First-principles data

Mo4O8Si [#216], temperature: 300 | Boltzmann equation in r²SCAN | mean lattice thermal conductivity at 300 K by the Boltzmann equation in r2SCAN: 31.25 W/(m K) | lattice thermal conductivity in its worst direction at 300 K by the Boltzmann equation in r2SCAN: 31.25 W/(m K) | ratio of the best direction's lattice thermal conductivity to the worst's at 300 K by the Boltzmann equation in r2SCAN: 1.00 | mean width of the phonons, as a share of their frequency, at 300 K by the Boltzmann equation in r2SCAN: 0.60 % | share of the lattice thermal conductivity that is tunnelling between modes at 300 K by the Boltzmann equation in r2SCAN: 0.90 %